Computed values

Calculations on rhombohedral SnZnTe2 (R-3m) with PET-OMAD-S (machine-learned potential) yield a volume of the conventional unit cell (hexagonal axes) of 634.4 Å³, a number of atoms in the cell of 24 and a volume per atom of 26.43 Å³. With PBE, we obtain for cubic Mo2WNb (Fm-3m) a volume of the conventional unit cell (16 atoms) of 261.0 Å³ and a volume per atom of 16.31 Å³.